According to r2SCAN, Mg2IrAl3 (space group P63/mmc) has a conventional cell volume of 199.4 Å³, a number of atoms in the cell of 12 and a volume per atom of 16.62 Å³.
At the EAM (force field) level, TaNi3 (space group Pmmn) shows a conventional cell volume (8 atoms) of 95.45 Å³.
At the r2SCAN level, ScHf (space group Pmma) shows a conventional cell volume of 92.64 Å³, a number of formula units Z of 2 and a volume per atom of 23.16 Å³.
According to PBE, PbSiH8 (space group Amm2) (remark: doubtful: it relaxed to a cell whose proportions differ from the given one's by over 8%) has a conventional cell volume (Z = 2) of 214.6 Å³ and a volume per atom of 10.73 Å³.